Simulation summary

Q: What does r2SCAN give for SrIrSb (Pnma)?
A: The width of hyperbolic range is 0.00 eV and the mean interband ε2 from 800 to 2500 nm is 30.